DFT results

Formula & Symmetry & Case & Theory & Remark & Result \\
\hline
Mg4VN4 & P-1 & (010) surface, ending in Mg over Mg and 2 N & r²SCAN & - & isotropic surface stress f (tensile positive) 1.6 N/m \\
GeZrNbSiOx glass (Ge:Zr:Nb:Si = 44:31:18:7) & - & - & r²SCAN+rVV10 & a learned potential made the glass & mass density ρ_m 4.38 g/cc \\
SrMg₂Ga₄ & Immm, #71 & - & r²SCAN & - & second-order elastic constant C44 9.5 GPa; second-order elastic constant C55 29.3 GPa; second-order elastic constant C66 26.7 GPa \\
SrLa₅Bi₆ & C2/m, #12 & - & r²SCAN+rVV10 & - & nearest-neighbour bond length d(La–Bi) 3.27 Å; nearest-neighbour bond length d(Sr–Bi) 3.38 Å \\
Ta₂Ti₃C₂N₃ & P-6m2, #187 & - & PBEsol+SOC & - & average DOS within approximately ±0.2 eV of the Fermi level 0.753 states/eV per atom; largest local spin magnetic moment μ_spin 0.242 μ_B; largest single-atom μ_orb (magnitude) 0.006 μ_B \\
3C-SiC & - & vacancy–boron complex (VC–BC) & r²SCAN & - & pairing energy for (B(C)-v(C))⁺¹ from B(C)⁻¹ + v(C)⁺² (energy released on pairing) 1.13 eV; pairing energy for (B(C)-v(C))⁰ from B(C)⁻¹ + v(C)⁺¹ (energy released on pairing) 0.85 eV; pairing energy for (B(C)-v(C))⁻¹ from B(C)⁻¹ + v(C)⁰ (energy released on pairing) 0.61 eV \\
SnTe₃O₈ & Ia-3, #206 & substitutional chlorine on the oxygen site (ClO), Wyckoff position 48e (0.07, 0.14, 0.6), at the chemical potential limit most favorable to the defect & r²SCAN with HSE06 band edges & - & ΔH_f (E_F = E_VBM + E_g/2) 1.33 eV \\
Fe₆Zn₂B & Fm-3m, #225 & - & r²SCAN+SOC & - & μ_orb of Fe (spins ∥ a) 0.045 μ_B \\